DFT results

When chalcopyrite ZnSiP₂(110) (9.5 Å slab) is calculated with DFT-PBEsol, the surface energy σ is 0.96 J m-2.
We ran SevenNet-l3i5 (machine-learned potential) on Zr₂InC MAX phase(101̄0) (14.4 Å slab) and found that its surface energy σ is 1.47 J m-2.
We ran DFT (r2SCAN) on OsN₂(101) [Pnnm] and found that its surface energy σ is 1.59 J m-2.
When monoclinic CoGe(110) [C2/m] (10.7 Å slab) is calculated with RPBE (remark: doubtful: it includes the strain energy of another functional's geometry), the surface energy σ is 1.35 J m-2.
When ordered InP₀.₅Sb₀.₅(112̄0) [P3m1] (4.4 Å slab) is calculated with DFT-PBE, the surface energy σ is 0.28 J m-2.
We ran DFT (r2SCAN) on La₄Ti₃O₁₂(112̄6) [R3̄] and found that its surface energy σ is 1.14 J m-2.
When MoSi2-type Au₂Al(001) (13.1 Å slab) is calculated with PET-OMAD-S (machine-learned potential), the surface energy σ is 1.44 J m-2.
When BaHg(110) [Pm3̄m] is calculated with DFT-PBE, the surface energy σ is 0.39 J m-2.
When ScTaN₂(101̄1) [P6₃/mmc] is calculated with DFT (r2SCAN), the surface energy σ is 2.75 J m-2.
When MgCd₂Te₃(112̄0) [P3m1] (9.3 Å slab) is calculated with PBE+D3(BJ) (remark: doubtful: it includes the strain energy of another functional's geometry), the surface energy σ is 0.45 J m-2.
When ordered ZnS₀.₆Se₀.₂Te₀.₂(100) [Imm2] (5.9 Å slab) is calculated with DFT-PBEsol, the surface energy σ is 0.46 J m-2.
Experiment gives Pt (Fm-3m) a mean surface energy of 2.28 J/m² (at the melting point). When the (11-20) surface of hcp Pt [P63/mmc] (4.1 Å film) is calculated with MEAM (force field), the surface energy σ is 2.00 J m-2.